DFT results

According to r²SCAN+rVV10, a-Al0.46Pb0.23Ge0.16Zr0.15O1.54 (remark: a learned potential made the glass; this method failed its lab check; its conductivities tend to be low) has a harmonic (Allen-Feldman) thermal conductivity at 100 K of 0.328 W m⁻¹ K⁻¹, a harmonic (Allen-Feldman) thermal conductivity at 150 K of 0.463 W m⁻¹ K⁻¹, a harmonic (Allen-Feldman) thermal conductivity at 200 K of 0.558 W m⁻¹ K⁻¹, a harmonic (Allen-Feldman) thermal conductivity at 250 K of 0.626 W m⁻¹ K⁻¹, a harmonic (Allen-Feldman) thermal conductivity at 400 K of 0.738 W m⁻¹ K⁻¹ and a harmonic (Allen-Feldman) thermal conductivity at 500 K of 0.774 W m⁻¹ K⁻¹.

According to r²SCAN+rVV10, amorphous indium gallium zinc oxide (Ga/(In+Ga+Zn) = 0.28, Zn/(In+Ga+Zn) = 0.24) (remark: a learned potential made the glass; this method failed its lab check; its conductivities tend to be low) has a harmonic (Allen-Feldman) thermal conductivity at 100 K of 0.451 W m⁻¹ K⁻¹, a harmonic (Allen-Feldman) thermal conductivity at 150 K of 0.586 W m⁻¹ K⁻¹, a harmonic (Allen-Feldman) thermal conductivity at 200 K of 0.678 W m⁻¹ K⁻¹, a harmonic (Allen-Feldman) thermal conductivity at 250 K of 0.741 W m⁻¹ K⁻¹, a harmonic (Allen-Feldman) thermal conductivity at 400 K of 0.836 W m⁻¹ K⁻¹ and a harmonic (Allen-Feldman) thermal conductivity at 500 K of 0.864 W m⁻¹ K⁻¹.

According to r²SCAN+rVV10, amorphous Si73H27 at 1.958 g/cm³ (remark: a learned potential made the glass; this method failed its lab check; its conductivities tend to be low) has a harmonic (Allen-Feldman) thermal conductivity at 600 K of 0.556 W m⁻¹ K⁻¹.

According to r²SCAN+rVV10, amorphous silicon calcium zirconium oxynitride (Si0.68Ca0.25Zr0.07O1.622N0.085) (remark: a learned potential made the glass; this method failed its lab check; its conductivities tend to be low) has a harmonic (Allen-Feldman) thermal conductivity at 100 K of 0.423 W m⁻¹ K⁻¹, a harmonic (Allen-Feldman) thermal conductivity at 150 K of 0.573 W m⁻¹ K⁻¹, a harmonic (Allen-Feldman) thermal conductivity at 200 K of 0.673 W m⁻¹ K⁻¹, a harmonic (Allen-Feldman) thermal conductivity at 250 K of 0.743 W m⁻¹ K⁻¹, a harmonic (Allen-Feldman) thermal conductivity at 400 K of 0.866 W m⁻¹ K⁻¹ and a harmonic (Allen-Feldman) thermal conductivity at 500 K of 0.911 W m⁻¹ K⁻¹.

At the r²SCAN+rVV10 level, amorphous antimony-sulfur (40 at.% Sb and 60 at.% S) (remark: a learned potential made the glass; this method failed its lab check; its conductivities tend to be low) shows a harmonic (Allen-Feldman) thermal conductivity at 600 K of 0.229 W m⁻¹ K⁻¹.

At the r²SCAN+rVV10 level, amorphous C58B42 at 1.859 g/cm³ (remark: a learned potential made the glass; this method failed its lab check; its conductivities tend to be low) shows a harmonic (Allen-Feldman) thermal conductivity at 100 K of 0.424 W m⁻¹ K⁻¹, a harmonic (Allen-Feldman) thermal conductivity at 150 K of 0.756 W m⁻¹ K⁻¹, a harmonic (Allen-Feldman) thermal conductivity at 200 K of 1.07 W m⁻¹ K⁻¹, a harmonic (Allen-Feldman) thermal conductivity at 250 K of 1.35 W m⁻¹ K⁻¹, a harmonic (Allen-Feldman) thermal conductivity at 400 K of 1.89 W m⁻¹ K⁻¹ and a harmonic (Allen-Feldman) thermal conductivity at 500 K of 2.09 W m⁻¹ K⁻¹.

According to r²SCAN+rVV10, amorphous Zr50Hf25Y25 oxide (remark: a learned potential made the glass; this method failed its lab check; its conductivities tend to be low) has a harmonic (Allen-Feldman) thermal conductivity at 100 K of 0.451 W m⁻¹ K⁻¹, a harmonic (Allen-Feldman) thermal conductivity at 150 K of 0.639 W m⁻¹ K⁻¹, a harmonic (Allen-Feldman) thermal conductivity at 200 K of 0.773 W m⁻¹ K⁻¹, a harmonic (Allen-Feldman) thermal conductivity at 250 K of 0.866 W m⁻¹ K⁻¹, a harmonic (Allen-Feldman) thermal conductivity at 400 K of 1.01 W m⁻¹ K⁻¹ and a harmonic (Allen-Feldman) thermal conductivity at 500 K of 1.05 W m⁻¹ K⁻¹.

At the r²SCAN+rVV10 level, a-Ta0.8Ti0.13Si0.07Ox (remark: a learned potential made the glass; this method failed its lab check; its conductivities tend to be low) shows a harmonic (Allen-Feldman) thermal conductivity at 100 K of 0.351 W m⁻¹ K⁻¹, a harmonic (Allen-Feldman) thermal conductivity at 150 K of 0.472 W m⁻¹ K⁻¹, a harmonic (Allen-Feldman) thermal conductivity at 200 K of 0.559 W m⁻¹ K⁻¹, a harmonic (Allen-Feldman) thermal conductivity at 250 K of 0.624 W m⁻¹ K⁻¹, a harmonic (Allen-Feldman) thermal conductivity at 400 K of 0.737 W m⁻¹ K⁻¹ and a harmonic (Allen-Feldman) thermal conductivity at 500 K of 0.776 W m⁻¹ K⁻¹.

At the r²SCAN+rVV10 level, a-SiO2-Na2O-CaO-MgO-Al2O3 (molar ratio 55:25:11:8:1) (remark: a learned potential made the glass; the cells have voids; this method failed its lab check; its conductivities tend to be low) shows a harmonic (Allen-Feldman) thermal conductivity at 100 K of 0.449 W m⁻¹ K⁻¹, a harmonic (Allen-Feldman) thermal conductivity at 150 K of 0.590 W m⁻¹ K⁻¹, a harmonic (Allen-Feldman) thermal conductivity at 200 K of 0.677 W m⁻¹ K⁻¹, a harmonic (Allen-Feldman) thermal conductivity at 250 K of 0.735 W m⁻¹ K⁻¹, a harmonic (Allen-Feldman) thermal conductivity at 400 K of 0.832 W m⁻¹ K⁻¹ and a harmonic (Allen-Feldman) thermal conductivity at 500 K of 0.866 W m⁻¹ K⁻¹.

At the r²SCAN+rVV10 level, amorphous hafnium silicon aluminum oxynitride (Hf0.54Si0.25Al0.21O1.153N0.494) (remark: a learned potential made the glass; this method failed its lab check; its conductivities tend to be low) shows a harmonic (Allen-Feldman) thermal conductivity at 600 K of 0.923 W m⁻¹ K⁻¹.

At the r²SCAN+rVV10 level, a-Hf-Zr-O (cation ratio Hf:Zr = 84:16) (remark: a learned potential made the glass; this method failed its lab check; its conductivities tend to be low) shows a harmonic (Allen-Feldman) thermal conductivity at 600 K of 1.03 W m⁻¹ K⁻¹.

At the r²SCAN+rVV10 level, a-B0.53P0.26Si0.21O1.86 (remark: a learned potential made the glass; this method failed its lab check; its conductivities tend to be low) shows a harmonic (Allen-Feldman) thermal conductivity at 600 K of 0.925 W m⁻¹ K⁻¹.